DFT results

compound  symmetry  functional  result
CuMgSi4O10  P4/ncc  r2SCAN+U  magnetization 0.062 T
strontium yttrium palladium oxide Sr2YPdO6  P2_1/c  r²SCAN  magnetization 0.085 T; spin polarization at EF -99 %